Calculated properties

Mg2CrTa2O8 (P-1) by r2SCAN+U → E_hull 63 meV atom⁻¹, crystal density 6.62 g/cc, formation energy with SOC -2.967 eV per atom